Within r²SCAN, β-GaAlO3 (C2/m, monoclinic) is found to have a volume of the unit cell (Z = 4) of 200.3 Å³.
MgHfPtZn (F-43m, cubic) was studied in r²SCAN, where its volume of the conventional unit cell (Z = 4) equals 270.0 Å³.
BaPbO2 (R-3m, rhombohedral) was studied in PBE+D3(BJ), where its unit cell volume (hexagonal axes) equals 304.0 Å³ and its number of atoms in the cell equals 12.
Within r²SCAN, AgBa2O2Cl2 (I4/mmm) is found to have a unit-cell volume of 300.3 Å³ and a number of atoms in the cell of 14.
cubic Laves phase HfCo2 was studied in GGA-PBEsol, where its unit cell volume (Z = 8) equals 310.8 Å³.
ZrP2O6F2 (P-3m1, trigonal) was studied in HSE06+D3, where its unit cell volume (11 atoms) equals 154.3 Å³.
CsZn2Br5 (P2_1/m, monoclinic) was studied in r2SCAN+rVV10, where its unit-cell volume equals 511.4 Å³ and its number of atoms in the cell equals 16.
Within r²SCAN, ScBeGa (P63/mmc) is found to have a unit cell volume (12 atoms) of 185.8 Å³.